Calculated properties

We ran PET-OMAD-S+D3(BJ) (machine-learned potential) on ordered BiSe1.75S0.25 (Cm) and found that its volume is 24.6 Å^3/atom.
When GaInZnTeS3 (P1) is calculated with r²SCAN+rVV10, the volume is 24.8 Å^3/atom.
When Rh5Sc6Ge (Immm) is calculated with DFT (r2SCAN), the volume is 16.9 Å^3/atom.
We ran PET-OMAD-S (machine-learned potential) on Hg2Cd3SSe4 (R3m) and found that its volume is 27.7 Å^3/atom.
When RbSc2SnO2 (P-3m1) is calculated with DFT (r2SCAN), the volume is 17.7 Å^3/atom.